Computed values

| compound | symmetry | theory | remark | result |
|---|---|---|---|---|
| Sc2Rh5Sb | Pbam | r²SCAN | - | hull distance 0.0 meV per atom; cohesive energy Ec 5.59 eV/atom; electronic density of states at the Fermi level N(EF) 0.53 per eV per atom; bare linear specific-heat coefficient γb 10.00 mJ/(mol K²); density 9.70 g/cm³; formation energy per atom including spin-orbit coupling -0.858 eV/atom |
| ErCo2Si2 | I4/mmm | r²SCAN | - | hull distance 0.0 meV per atom; electronic density of states at the Fermi level N(EF) 0.41 per eV per atom; bare linear specific-heat coefficient γb 4.80 mJ/(mol K²); density 8.01 g/cm³ |
| DyIr2Si2 (dysprosium iridium silicide) | I4/mmm | r²SCAN | 4f levels left out | hull distance 0.0 meV per atom; electronic density of states at the Fermi level N(EF) 0.36 per eV per atom; bare linear specific-heat coefficient γb 4.25 mJ/(mol K²); density 12.28 g/cm³; formation energy per atom including spin-orbit coupling -1.167 eV/atom |
| AgAl3 | P2/c | r²SCAN | - | hull distance 50 meV per atom; cohesive energy Ec 3.38 eV/atom; electronic density of states at the Fermi level N(EF) 0.34 per eV per atom; bare linear specific-heat coefficient γb 3.20 mJ/(mol K²); density 4.79 g/cm³ |
| Mo-Rh-Ir compound Mo2Rh3Ir3 | Amm2 | r²SCAN | - | hull distance 0.0 meV per atom; cohesive energy Ec 6.44 eV/atom; electronic density of states at the Fermi level N(EF) 0.67 per eV per atom; bare linear specific-heat coefficient γb 12.72 mJ/(mol K²); density 15.76 g/cm³; formation energy per atom including spin-orbit coupling -0.323 eV/atom |
| Zr-Fe compound ZrFe5 | P6/mmm | r²SCAN | - | hull distance 88 meV per atom; cohesive energy Ec 4.86 eV/atom; electronic density of states at the Fermi level N(EF) 0.51 per eV per atom; bare linear specific-heat coefficient γb 7.20 mJ/(mol K²); density 7.39 g/cm³ |
| Ta3RuN (tantalum ruthenium nitride) | Cmcm | r²SCAN | - | hull distance 79 meV per atom; cohesive energy Ec 7.70 eV/atom; electronic density of states at the Fermi level N(EF) 0.57 per eV per atom; bare linear specific-heat coefficient γb 6.65 mJ/(mol K²); density 15.12 g/cm³; formation energy per atom including spin-orbit coupling -0.720 eV/atom |
| pentamagnesium digallide (Mg5Ga2) | C2/c | r²SCAN | - | hull distance 31 meV per atom; cohesive energy Ec 2.14 eV/atom; electronic density of states at the Fermi level N(EF) 0.28 per eV per atom; bare linear specific-heat coefficient γb 4.69 mJ/(mol K²); density 2.95 g/cm³ |